Calculated properties

formula  space group  functional  mean atoms-in-molecules (AIM) basin volume for C [Å³]  mean atoms-in-molecules (AIM) basin volume for H [Å³]  mean atoms-in-molecules (AIM) basin volume for O [Å³]  mean atoms-in-molecules (AIM) basin volume for N [Å³]  mean atoms-in-molecules (AIM) basin volume for S [Å³]
C5H3NOS  No. 14  r²SCAN+rVV10  10.2  5.0  16.3  23.2  24.9